DFT results

r²SCAN0 gives RbCdYCl6 (P312) a conventional cell volume of 294.5 Å³ and a number of formula units Z of 1. DFT-r2SCAN predicts that PmLuO3 (Cm) has a volume of the conventional unit cell (Z = 6) of 425.4 Å³ and a volume per atom of 14.18 Å³. PET-OMat-S (machine-learned potential) gives PdInSn (P3m1) a conventional cell volume of 66.55 Å³ and a number of atoms in the cell of 3. PET-OMat-S (machine-learned potential) gives CaY2Te3Se (Pm, monoclinic) a unit cell volume (Z = 1) of 231.5 Å³.